With r2SCAN+rVV10 shifted to the HSE06 gap, we obtain for Rb2KAu3Sb2 (R-3m) a refractive index for 589 nm light polarised normal to the c axis of 4.26 and a n (E ∥ c, λ = 589 nm) of 4.30. With r2SCAN shifted to the HSE06 gap, we obtain for Rb2B4O5(OH)4·H2O (P-1) a n(589 nm) at 51° from the a axis of 1.50, a n (λ = 589 nm, E at 30° to c) of 1.51 and a n(589 nm) at 45° from the a axis of 1.54. Calculations on C18H10Br2N2O2S (C2/c) with r2SCAN+rVV10 shifted to the HSE06 gap yield a RI at 589 nm (along b) of 1.86, a n (λ = 589 nm, E at 21° to c) of 1.86 and a n(589 nm) at 55° from the a axis of 2.41. With r2SCAN+rVV10 shifted to the HSE06 gap, we obtain for C14H8S4 (Cc) a refractive index at 589 nm normal to the ab plane of 1.74, a RI at 589 nm (along b) of 2.05 and a refractive index for 589 nm light polarised parallel to the a-axis of 2.54. With r2SCAN+U shifted to the HSE06 gap, we obtain for MgTi8O16 (P1) a n(589 nm) at 40° from the a axis of 1.69, a n (λ = 589 nm, E at 15° to c) of 2.17 and a refractive index at 589 nm for light polarized at 39° to b of 2.17. With r2SCAN shifted to the HSE06 gap, we obtain for AgSiF5 (C2/c) a refractive index along a* (λ = 589 nm) of 1.46, a RI at 589 nm (along b) of 1.46 and a n (E ∥ c, λ = 589 nm) of 1.47. With r2SCAN shifted to the HSE06 gap, we obtain for InPa(BO3)2 (C2/c) a n (λ = 589 nm, E at 15° to c) of 2.07, a RI at 589 nm (along b) of 2.14 and a n(589 nm) at 35° from the a axis of 2.21. With r2SCAN shifted to the HSE06 gap, we obtain for Dion–Jacobson layered perovskite Nb3Ca2KO10 (P21/m) a refractive index for 589 nm light polarised parallel to the a-axis of 2.07, a RI at 589 nm (along b) of 2.08 and a refractive index at 589 nm normal to the ab plane of 2.12. Calculations on Ru3PbNa2O8 (R3m) with r2SCAN shifted to the HSE06 gap yield a refractive index for 589 nm light polarised normal to the c axis of 2.95 and a n (E ∥ c, λ = 589 nm) of 2.38. With r2SCAN+rVV10 shifted to the HSE06 gap, we obtain for Ba(OH)2·3H2O (Pnma) a refractive index for 589 nm light polarised parallel to the a-axis of 1.58, a RI at 589 nm (along b) of 1.60 and a n (E ∥ c, λ = 589 nm) of 1.59. With r2SCAN shifted to the HSE06 gap, we obtain for Na2IO4H (Pmn21) a refractive index for 589 nm light polarised parallel to the a-axis of 1.84, a RI at 589 nm (along b) of 1.87 and a n (E ∥ c, λ = 589 nm) of 1.72. Calculations on MnFe3Sb2P6O24 (P1) with r2SCAN+U shifted to the HSE06 gap yield a refractive index at 589 nm for light polarized at 23° to b of 1.80, a n(589 nm) at 32° from the a axis of 1.86 and a n (λ = 589 nm, E at 24° to c) of 1.89. With r2SCAN+rVV10 shifted to the HSE06 gap, we obtain for GeSe (Imm2) a refractive index for 589 nm light polarised parallel to the a-axis of 4.20, a RI at 589 nm (along b) of 4.56 and a n (E ∥ c, λ = 589 nm) of 4.00. When GeSe (Pnma) is measured, the refractive index is 4.25 (at 589 nm). Calculations on FeClF6 (P21) with r2SCAN+U+rVV10 shifted to the HSE06 gap yield a n(589 nm) at 29° from the a axis of 1.53, a RI at 589 nm (along b) of 1.71 and a n (λ = 589 nm, E at 45° to c) of 1.73. With r2SCAN shifted to the HSE06 gap, we obtain for CrBeRbS3 (Cmcm) a refractive index for 589 nm light polarised parallel to the a-axis of 2.68, a RI at 589 nm (along b) of 2.33 and a n (E ∥ c, λ = 589 nm) of 2.80. With r2SCAN shifted to the HSE06 gap + SOC, we obtain for PaCuBi2S6 (R3) a refractive index for 589 nm light polarised normal to the c axis of 3.91 and a n (E ∥ c, λ = 589 nm) of 3.66. With r2SCAN shifted to the HSE06 gap, we obtain for ordered Ge0.4375Si0.5625 (P1) a refractive index approximately perpendicular to (001) at a wavelength of 589 nm of 4.09, a refractive index at 589 nm for light polarized at 7° to b of 4.09 and a refractive index for 589 nm light polarised parallel to the a-axis of 4.12. With r2SCAN+U shifted to the HSE06 gap, we obtain for TiScFe2O6 (R3) a refractive index for 589 nm light polarised normal to the c axis of 2.50 and a n (E ∥ c, λ = 589 nm) of 2.44. Calculations on AuRb2Sb (Cmcm) with r2SCAN+rVV10 shifted to the HSE06 gap yield a refractive index for 589 nm light polarised parallel to the a-axis of 2.87, a RI at 589 nm (along b) of 3.81 and a n (E ∥ c, λ = 589 nm) of 3.63. Calculations on Ba8Bi4H2O (I4/mmm) with r2SCAN+rVV10 shifted to the HSE06 gap yield a refractive index for 589 nm light polarised normal to the c axis of 3.60 and a n (E ∥ c, λ = 589 nm) of 4.06. Calculations on MgGaAlTeSe3 (P1) with r2SCAN+rVV10 shifted to the HSE06 gap yield a refractive index at 589 nm for light polarized at 41° to b of 2.59, a n(589 nm) at 49° from the a axis of 2.62 and a n (λ = 589 nm, E at 38° to c) of 2.66. With r2SCAN+rVV10 shifted to the HSE06 gap, we obtain for C6H20CuN4O6 (P-1) a n(589 nm) at 20° from the a axis of 1.52, a n (λ = 589 nm, E at 43° to c) of 1.57 and a refractive index at 589 nm for light polarized at 34° to b of 1.63. With r2SCAN shifted to the HSE06 gap, we obtain for MgTeO3 (Pnma) a refractive index for 589 nm light polarised parallel to the a-axis of 2.02, a RI at 589 nm (along b) of 2.21 and a n (E ∥ c, λ = 589 nm) of 2.18. Calculations on C4H4CuN3O3 (Pnma) with r2SCAN+rVV10 shifted to the HSE06 gap yield a refractive index for 589 nm light polarised parallel to the a-axis of 1.95, a RI at 589 nm (along b) of 2.77 and a n (E ∥ c, λ = 589 nm) of 1.85. Calculations on ordered Cd0.5Zn0.5Te (R3m) with r2SCAN shifted to the HSE06 gap + SOC yield a refractive index for 589 nm light polarised normal to the c axis of 3.00 and a n (E ∥ c, λ = 589 nm) of 3.07. Calculations on TlAg2ReBr8 (P2/m) with r2SCAN+rVV10 shifted to the HSE06 gap yield a RI at 589 nm (along b) of 1.15, a n (λ = 589 nm, E at 30° to c) of 1.85 and a n(589 nm) at 36° from the a axis of 2.41. With r2SCAN shifted to the HSE06 gap, we obtain for ZnKSF (P63mc) a refractive index for 589 nm light polarised normal to the c axis of 1.98 and a n (E ∥ c, λ = 589 nm) of 1.73. Calculations on HfF4·3H2O (P21/c) with r2SCAN+rVV10 shifted to the HSE06 gap yield a n (λ = 589 nm, E nearly ⊥ bc) of 1.48, a RI at 589 nm (along b) of 1.51 and a n (λ = 589 nm, E at 10° to c) of 1.54. Calculations on Ga2Ag2TeSe3 (C2) with r2SCAN+rVV10 shifted to the HSE06 gap yield a n (λ = 589 nm, E nearly ⊥ bc) of 3.05, a RI at 589 nm (along b) of 3.13 and a n (λ = 589 nm, E at 3° to c) of 3.17. Calculations on C24H24N4O4Si (P-1) with r2SCAN+rVV10 shifted to the HSE06 gap yield a n(589 nm) at 11° from the a axis of 1.61, a refractive index at 589 nm for light polarized at 23° to b of 1.84 and a n (λ = 589 nm, E at 24° to c) of 1.92. Calculations on GaAgCa2F8 (Cmmm) with r2SCAN shifted to the HSE06 gap yield a refractive index for 589 nm light polarised parallel to the a-axis of 1.47, a RI at 589 nm (along b) of 1.48 and a n (E ∥ c, λ = 589 nm) of 1.49. With r2SCAN shifted to the HSE06 gap, we obtain for FrSb(AsO4)2 (P-3) a refractive index for 589 nm light polarised normal to the c axis of 1.71 and a n (E ∥ c, λ = 589 nm) of 1.76.